Calculated properties

MoMgF6 (C2/m, No. 12), isolated sheet, number of layers: 1 by r2SCAN+D3(BJ)-ATM => cleaving energy 0.25 J m-2
Zr2Hf3SSe9 (Cm, No. 8), isolated sheet, 2-layer by HSE06+D3 => cleaving energy 0.26 J m-2